Computed values

Compound; Symmetry; Method; Density [g/cm3]; Energy relative to competing phases [meV atom⁻¹]
tetragonal Si2H6Se; P42nm; r2SCAN+D4; 1.59; 14